DFT results

Compound, Symmetry, System, Functional, Remark, Result
NdCu4Ag, F-43m, -, r²SCAN, "metallic, and in good metals electrons carry most of the heat", Pugh's ductility index (B/G) 3.08; longitudinal acoustic velocity 4.20 km/s; transverse wave speed cT 2.00 km/s; mean acoustic wave velocity 2.25 km/s; θ_Debye 269 K; minimum lattice thermal conductivity κ_min 0.74 W/mK
BiLaSrBaO6, "P-1, No. 2", electrons, HSE06 + spin-orbit coupling, -, "S (900 K, doping 1e+18 cm⁻³) -645 μV K⁻¹; S (900 K, doping 1e+19 cm⁻³) -447 μV K⁻¹; S (900 K, doping 1e+20 cm⁻³) -258 μV K⁻¹; S (900 K, doping 1e+21 cm⁻³) -105 μV K⁻¹"
TiCr3GaSe8, "R3m, No. 160", -, r²SCAN, -, Ga c-axis RMS displacement at 298 K 0.087 Å; rms displacement of Ga perpendicular to c at 298 K 0.087 Å; Cr c-axis RMS displacement at 298 K 0.086 Å; rms displacement of Cr perpendicular to c at 298 K 0.084 Å; Ti c-axis RMS displacement at 298 K 0.081 Å; rms displacement of Ti perpendicular to c at 298 K 0.098 Å
ZnAu6Y2, "P-3m1, No. 164", -, r²SCAN, -, "ħω_p 5.12 eV; vF,rms 7.41 ×10⁵ m/s; ρ0 × λ 14.7 ×10⁻¹⁶ Ω m²; minimum plasma frequency 4.83 eV; maximum plasma frequency 5.26 eV; product of bulk resistivity and mean free path (ρ0λ) along the optimal axis 14.2 ×10⁻¹⁶ Ω m²"
Rb3CmP2S8, "P21, No. 4", -, r2SCAN+rVV10, -, electron occupation of the 4p subshell per rubidium atom 6.0; occupied Rb 4p band centre relative to the VBM -10.26 eV; number of electrons in occupied 6d states per curium atom 1.9; number of electrons in occupied 5f states per curium atom 7.1; centre of the filled Cm 5f band with respect to the valence band maximum -2.60 eV; electron occupation of the 3p subshell per phosphorus atom 2.8
Sr2Ni4AlGe3, P-4m2, -, r²SCAN, -, compression modulus 92 GPa
FrAmTe2, R-3m, -, r2SCAN+rVV10, -, EFG tensor eigenvalue Vzz for Fr -25.2 ×10²¹ V/m²; Fr quadrupolar asymmetry parameter ηQ 0.00; EFG tensor eigenvalue Vzz for Te 2.66 ×10²¹ V/m²; Te quadrupolar asymmetry parameter ηQ 0.00
Sn4Ni, "P4/nbm, No. 125", "(100) surface plane, 6.3 Å film", PBEsol+DMFT, -, computed energy gap 0.00 eV